MgCaO₂ (space group Pnma, #62) by r²SCAN -> electron band mass 0.46 m_0
antifluorite SnMg₂ by LAK -> formation energy -0.11 eV per atom; vs observed: formation enthalpy -74 kJ/mol (fluorite structure, relative to gray tin)
Bi(0001) on a TaN(001) (rock salt structure) substrate by r2SCAN+rVV10 -> contact angle θ 0 deg, interface spacing 2.78 angstrom
Al₆Y₂Ca (space group P6/mmm, #191) by r²SCAN -> orbital-resolved DOS at E_F for Ca 3d (eV⁻¹ per Ca atom) 0.46, orbital-resolved DOS at E_F for Y 4d (eV⁻¹ per Y atom) 0.64, orbital-resolved DOS at E_F for Al 3p (eV⁻¹ per Al atom) 0.23
GaCa₂GeP (space group P2₁/m, #11) by HSE06 + SOC -> thermopower S (undoped, best-conducting direction, 300 K) 318 μV K⁻¹, thermopower S (undoped, best-conducting direction, 600 K) 168 μV K⁻¹, thermopower S (undoped, best-conducting direction, 900 K) 118 μV K⁻¹, thermoelectric power of the undoped crystal along its second-best conducting axis at 300 K -286 μV K⁻¹, thermoelectric power of the undoped crystal along its second-best conducting axis at 600 K -181 μV K⁻¹, thermoelectric power of the undoped crystal along its second-best conducting axis at 900 K -133 μV K⁻¹
AlNb₂Sc (space group P4/mmm, #123) by HSE (remark: doubtful: the average over energy may be far from the value at the Fermi level itself, and can even change the other way) -> density of states within about 0.2 eV of the Fermi energy 0.522 states/eV per atom
PtCs₃O₂ (space group Pnnm, #58) by r2SCAN+rVV10 -> elastic stiffness C11 37.9 GPa, elastic stiffness C12 23.5 GPa, elastic stiffness C13 19.2 GPa, elastic stiffness C22 31.9 GPa, elastic stiffness C23 20.4 GPa, elastic stiffness C33 44.0 GPa
NbZnF₆ (space group P312, #149), under 10 GPa pressure by r²SCAN -> frequency of the lowest Γ-point optical mode (negative values denote imaginary frequencies) 102.3 cm⁻¹